r2SCAN+rVV10 with HSE06 band edges predicts that the hexagonal InGaO3(0001)/orthorhombic magnesium niobate (100) heterojunction has a barrier height for holes going from the film to the substrate of 0.650 eV and a barrier height for electrons going from the substrate to the film of -1.24 eV.

SevenNet-l3i5 (machine-learned potential) predicts that AlBiF6 [R-3] has a lowest q = 0 optical phonon frequency ν_opt (minus sign if imaginary) of 92.73 cm^-1.

LDA gives Al2TiGe [I-4m2] a modulus of rigidity (G) of 85 GPa and a modulus of elasticity in tension of 205 GPa.

r2SCAN+U predicts that FeTi4(PO4)6 [P-1] (at 300 K) has an ω at 50% κph accumulation (100 nm grains) of 75 cm^-1 and an ω at 90% κph accumulation (100 nm grains) of 318 cm^-1.

r²SCAN predicts that MoLa2N3 [Immm] has a Mo quadrupolar coupling magnitude of 12.1 MHz and a position of the highest-frequency peak in the molybdenum NQR spectrum of 3.58 MHz.

r2SCAN+rVV10 gives AgTbBaTe3 [Cmcm] (remark: without LO-TO splitting) a highest optical phonon frequency at Γ of 144 cm^-1.

r²SCAN predicts that Sn4FeLa2 [Amm2] has a calculated Eg of 0.0 eV.

rVV10 gives SnPtSeS2 [C2/m] ((010) plane strained biaxially by -2.25%) a lowest q = 0 optical phonon frequency ν_opt (minus sign if imaginary) of 27.10 cm^-1.

r²SCAN predicts that ReCaF6 [R-3] (-2.4% strain applied along the [0001] axis) (remark: doubtful: it relaxed to a cell whose proportions differ from the given one's by over 8%) has a net magnetization of 0.4 μB per atom.

r2SCAN+rVV10 gives SnAuF6 [P-1] an electric field gradient (EFG) Vzz at tin nuclei of -16.2 ×10²¹ V/m² and an asymmetry parameter η of the Sn EFG tensor of 0.05.

r²SCAN gives AlAu5Mg2 [Pbam] an average net Bader charge per Mg atom of 1.64 e, an average net Bader charge per Au atom of -1.04 e and an average net Bader charge per Al atom of 1.92 e.

HSE06+SOC gives mobile electrons in BaO [P63/mmc] a Seebeck coefficient at 600 K and a carrier concentration of 1e+18 cm⁻³ of -492 uV/K, a Seebeck coefficient at 600 K and a carrier concentration of 1e+19 cm⁻³ of -299 uV/K, a Seebeck coefficient at 600 K and a carrier concentration of 1e+20 cm⁻³ of -149 uV/K and a Seebeck coefficient at 600 K and a carrier concentration of 1e+21 cm⁻³ of -67 uV/K.

the Boltzmann equation for a metal (on r2SCAN's electron-phonon coupling, with PBEsol's spin-orbit correction) predicts that MnP-type ZrTe [Pnma] has an electronic mean free path ℓ at T = 300 K from r²SCAN, with any spin–orbit coupling correction included of 5.7 nm, a ρph(300 K) of 85.85 micro-ohm cm, an electrical resistivity of a square nanowire 8 nm wide at 300 K (r2SCAN, with any SOC correction) of 105.0 micro-ohm cm, a Drude relaxation time at 300 K (r2SCAN, with any spin-orbit correction) of 15.0 fs, a maximum-to-minimum directional resistivity ratio from r2SCAN with any spin-orbit coupling correction of 1.58 and a minimum over directions of the phonon-limited resistivity ρ at 300 K (r2SCAN, with SOC correction if any) of 73.08 micro-ohm cm.

r2SCAN+rVV10 gives chromium at the molybdenum position in MoN [P3m1] (1-in-18 replacement) a ΔE_sub of -0.5 eV.

r2SCAN+rVV10 with HSE06 band edges predicts that the tetragonal germanium dioxide (100)/tetragonal hafnium oxide (001) heterojunction, fit 2 has a barrier height for holes going from the film to the substrate of 0.789 eV and a barrier height for electrons going from the substrate to the film of -1.77 eV.

r²SCAN predicts that Sn3Ru2CoSc3 [P-62m] has a plasma frequency of 3.34 eV, an rms band velocity at the Fermi level of 3.66 ×10⁵ m/s, a ρλ of 17.7 ×10⁻¹⁶ Ω m², a plasma frequency along the direction where it is lowest of 2.64 eV, a maximum plasma energy ħω_p of 4.41 eV and a product of resistivity and electron mean free path along the most favourable axis of 11.1 ×10⁻¹⁶ Ω m².